Computed values

Crystal	Space group	Case	Functional	Remark	Result
InNbO4 (indium niobate)	C2/m, No. 12	point defect V_In	HSE06	further charges may be stable	(2+/1+) level relative to the valence band maximum 1.08 eV; (2+/1+) level's depth below the conduction band minimum 3.98 eV; (1+/3-) level relative to the valence band maximum 1.79 eV; (1+/3-) level's depth below the conduction band minimum 3.26 eV
WOF4 (tungsten oxide tetrafluoride)	I4, No. 79	point defect N_O	HSE06	further charges may be stable	(3+/1+) level relative to the valence band maximum 1.89 eV; (3+/1+) level's depth below the conduction band minimum 4.39 eV; (1+/0) level relative to the valence band maximum 2.27 eV; (1+/0) level's depth below the conduction band minimum 4.01 eV; (0/1-) level relative to the valence band maximum 3.27 eV; (0/1-) level's depth below the conduction band minimum 3.01 eV
potassium niobium sulfide (KNbS2)	P63/mmc, No. 194	point defect F_S	r2SCAN with HSE06 band edges	-	(1+/0) level relative to the valence band maximum 0.43 eV; (1+/0) level's depth below the conduction band minimum 0.86 eV; (0/1-) level relative to the valence band maximum 0.91 eV; (0/1-) level's depth below the conduction band minimum 0.38 eV
lanthanum zinc arsenide (LaZn3As3)	Pnma, No. 62	point defect La_i	r2SCAN with HSE06 band edges	further charges may be stable	(3+/2+) level relative to the valence band maximum 0.39 eV; (3+/2+) level's depth below the conduction band minimum 0.05 eV; (2+/1+) level relative to the valence band maximum 0.42 eV; (2+/1+) level's depth below the conduction band minimum 0.02 eV; (1+/0) level relative to the valence band maximum 0.44 eV; (1+/0) level's depth below the conduction band minimum 0.01 eV
Ag2AlBS4	I-4, No. 82	point defect F_S	HSE06	further charges may be stable	(1+/1-) level relative to the valence band maximum 2.23 eV; (1+/1-) level's depth below the conduction band minimum 1.00 eV
cadmium zinc selenide (CdZnSe2)	Cm, No. 8	point defect Se_Cd, site 2a at 0 0 0	r2SCAN+rVV10 with HSE06 band edges	-	(2+/1+) level relative to the valence band maximum 0.06 eV; (2+/1+) level's depth below the conduction band minimum 1.79 eV; (1+/0) level relative to the valence band maximum 0.47 eV; (1+/0) level's depth below the conduction band minimum 1.38 eV; (0/1-) level relative to the valence band maximum 1.61 eV; (0/1-) level's depth below the conduction band minimum 0.23 eV
La2Si2O7 (lanthanum disilicate)	C2/m, No. 12	point defect Mg_La	r2SCAN with HSE06 band edges	further charges may be stable	(0/1-) level relative to the valence band maximum 1.64 eV; (0/1-) level's depth below the conduction band minimum 4.59 eV
O-Sc glass (40 at.% Sc, balance O)	-	point defect N_i, mean over sites	r²SCAN	the same calculation in HSE06 failed its lab check; a learned potential made the glass	(1+/0) level relative to the valence band maximum 1.64 eV; (0/1-) level relative to the valence band maximum 1.87 eV; (1-/2-) level relative to the valence band maximum 2.43 eV; (2-/3-) level relative to the valence band maximum 1.94 eV; (1+/1-) level relative to the valence band maximum 1.76 eV; (0/2-) level relative to the valence band maximum 2.15 eV